Calculations on CaLaGa [Cmcm, No. 63] with DFT (r2SCAN) yield an imaginary part of the interband dielectric function at 3 eV of 5.7 and an imaginary part of the interband dielectric function at 5 eV of 5.4.

With r2SCAN+rVV10, we obtain for Ba2Sn2As2P [C2/m] an imaginary part of the interband dielectric function at 3 eV of 17 and an imaginary part of the interband dielectric function at 5 eV of 8.9.

Calculations on Rh8Ir2Pt [C2/m] with DFT (r2SCAN) yield an imaginary part of the interband dielectric function at 3 eV of 15 and an imaginary part of the interband dielectric function at 5 eV of 3.9.

With DFT (r2SCAN), we obtain for Y4PdAl [F-43m, No. 216] an imaginary part of the interband dielectric function at 0.5 eV of 63, an imaginary part of the interband dielectric function at 0.75 eV of 33, an imaginary part of the interband dielectric function at 1 eV of 34, an imaginary part of the interband dielectric function at 1.25 eV of 30, an imaginary part of the interband dielectric function at 1.5 eV of 24 and an imaginary part of the interband dielectric function at 2 eV of 18.